Simulation summary

Formula  Space group  Case  Functional  Result
MgNiCo3O8  R-3m  at 300 K  r²SCAN+U  median velocity of phonons carrying heat along the worst-conducting direction 2.5 km s⁻¹; median phonon lifetime (heat-carrying modes, minimum-κ direction) 20 ps
Ba5Ru2O9Br2  P63/mmc  temperature: 300 K  r2SCAN  median group velocity vg of the heat carriers in the direction of maximum thermal conductivity 1.8 km s⁻¹; median phonon scattering time for heat-carrying modes in the direction of best heat conduction 6.2 ps
HfSe2  R-3m  temperature: 300 K  r²SCAN+rVV10  median velocity of phonons carrying heat along the worst-conducting direction 1.5 km s⁻¹; median phonon lifetime (heat-carrying modes, minimum-κ direction) 67 ps
open-framework Si (Si24)  Cmcm  at 600 K  r2SCAN  median velocity of phonons carrying heat along the worst-conducting direction 3.3 km s⁻¹; median phonon lifetime (heat-carrying modes, minimum-κ direction) 41 ps
Ca2BiMnO6  Cmc21  temperature: 300 K  r²SCAN+U  median group velocity vg of the heat carriers in the direction of maximum thermal conductivity 2.1 km s⁻¹; median phonon scattering time for heat-carrying modes in the direction of best heat conduction 6.9 ps
KAlTe2  I4/mcm  temperature: 300 K  r²SCAN+rVV10  median velocity of phonons carrying heat along the worst-conducting direction 1.1 km s⁻¹; median phonon lifetime (heat-carrying modes, minimum-κ direction) 11 ps
olivine MgMnSiO4  -  temperature: 300 K  r²SCAN+U  median velocity of phonons carrying heat along the worst-conducting direction 2.4 km s⁻¹; median phonon lifetime (heat-carrying modes, minimum-κ direction) 8.3 ps
PbTi2O5  Pmmn  temperature: 300 K  r2SCAN  median group velocity vg of the heat carriers in the direction of maximum thermal conductivity 2.1 km s⁻¹; median phonon scattering time for heat-carrying modes in the direction of best heat conduction 1.7 ps
Rb2CuTaSe4  Fddd  temperature: 300 K  r²SCAN+rVV10  median velocity of phonons carrying heat along the worst-conducting direction 0.90 km s⁻¹; median phonon lifetime (heat-carrying modes, minimum-κ direction) 19 ps
RbDyO2  R-3m  temperature: 300 K  r2SCAN  median velocity of phonons carrying heat along the worst-conducting direction 1.6 km s⁻¹; median phonon lifetime (heat-carrying modes, minimum-κ direction) 12 ps
MgHgSe2  P1  temperature: 300 K  r²SCAN+rVV10  median velocity of phonons carrying heat along the worst-conducting direction 0.82 km s⁻¹; median phonon lifetime (heat-carrying modes, minimum-κ direction) 8.7 ps
TlCoUS3  Cmcm  temperature: 300 K  r2SCAN  median velocity of phonons carrying heat along the worst-conducting direction 0.90 km s⁻¹; median phonon lifetime (heat-carrying modes, minimum-κ direction) 26 ps
TeO2  C2/c  temperature: 300 K  r²SCAN+rVV10  median group velocity vg of the heat carriers in the direction of maximum thermal conductivity 2.3 km s⁻¹; median phonon scattering time for heat-carrying modes in the direction of best heat conduction 13 ps
KSbB2O6  Cc  temperature: 300 K  r2SCAN  median group velocity of heat-carrying phonons 3.7 km s⁻¹
HfNI  R-3m  at 600 K  r²SCAN+rVV10  median velocity of phonons carrying heat along the worst-conducting direction 1.2 km s⁻¹; median phonon lifetime (heat-carrying modes, minimum-κ direction) 48 ps
MgMnAsO6  P-31c  temperature: 300 K  r²SCAN+U  median velocity of phonons carrying heat along the worst-conducting direction 2.4 km s⁻¹; median phonon lifetime (heat-carrying modes, minimum-κ direction) 8.0 ps
SrAl4O7  Pmn21  temperature: 300 K  r2SCAN  median group velocity vg of the heat carriers in the direction of maximum thermal conductivity 1.9 km s⁻¹; median phonon scattering time for heat-carrying modes in the direction of best heat conduction 1.2 ps
BaY2Te4  Pnma  at 300 K  r²SCAN+rVV10  median velocity of phonons carrying heat along the worst-conducting direction 1.2 km s⁻¹; median phonon lifetime (heat-carrying modes, minimum-κ direction) 14 ps
Sr3FeScO6  R-3c  temperature: 600 K  r²SCAN+U  median group velocity vg of the heat carriers in the direction of maximum thermal conductivity 3.2 km s⁻¹; median phonon scattering time for heat-carrying modes in the direction of best heat conduction 0.93 ps
ZnAu2F8  P21/c  temperature: 300 K  r2SCAN  median velocity of phonons carrying heat along the worst-conducting direction 0.83 km s⁻¹; median phonon lifetime (heat-carrying modes, minimum-κ direction) 7.7 ps
InGeSe  R-3m  temperature: 300 K  r²SCAN+rVV10  median velocity of phonons carrying heat along the worst-conducting direction 0.83 km s⁻¹; median phonon lifetime (heat-carrying modes, minimum-κ direction) 87 ps
YH2Br  P-3m1  temperature: 600 K  r²SCAN+rVV10  median group velocity vg of the heat carriers in the direction of maximum thermal conductivity 2.1 km s⁻¹; median phonon scattering time for heat-carrying modes in the direction of best heat conduction 4.6 ps
TmPS  Pnma  temperature: 600 K  r2SCAN  median group velocity vg of the heat carriers in the direction of maximum thermal conductivity 1.8 km s⁻¹; median phonon scattering time for heat-carrying modes in the direction of best heat conduction 5.3 ps
corkite (PbFe3(PO4)(SO4)(OH)6)  -  temperature: 300 K  r²SCAN+U  median group velocity of heat-carrying phonons 2.0 km s⁻¹
Gd5O4(SeO3)2Br3  C2/m  temperature: 300 K  r2SCAN  median velocity of phonons carrying heat along the worst-conducting direction 1.2 km s⁻¹; median phonon lifetime (heat-carrying modes, minimum-κ direction) 9.8 ps
Sc4Se5S  C2/m  at 600 K  r2SCAN  median group velocity vg of the heat carriers in the direction of maximum thermal conductivity 1.7 km s⁻¹; median phonon scattering time for heat-carrying modes in the direction of best heat conduction 4.9 ps
Ba2ScGaSe5  Cmc21  at 300 K  r²SCAN+rVV10  median velocity of phonons carrying heat along the worst-conducting direction 1.4 km s⁻¹; median phonon lifetime (heat-carrying modes, minimum-κ direction) 24 ps
Cu2ZnO4  I41/amd  temperature: 600 K  r2SCAN  median group velocity vg of the heat carriers in the direction of maximum thermal conductivity 3.0 km s⁻¹; median phonon scattering time for heat-carrying modes in the direction of best heat conduction 5.8 ps
CsCrV2O7  P2/c  temperature: 300 K  r²SCAN+U  median group velocity vg of the heat carriers in the direction of maximum thermal conductivity 1.8 km s⁻¹; median phonon scattering time for heat-carrying modes in the direction of best heat conduction 6.1 ps
C54 TiGe2  Fddd  temperature: 600 K  r2SCAN  median velocity of phonons carrying heat along the worst-conducting direction 2.7 km s⁻¹; median phonon lifetime (heat-carrying modes, minimum-κ direction) 8.5 ps
Zr3Ni3Sb4  I-43d  at 300 K  r2SCAN  median group velocity of heat-carrying phonons 2.6 km s⁻¹
BiGaTe  Pm  temperature: 300 K  r²SCAN+rVV10  median velocity of phonons carrying heat along the worst-conducting direction 0.78 km s⁻¹; median phonon lifetime (heat-carrying modes, minimum-κ direction) 53 ps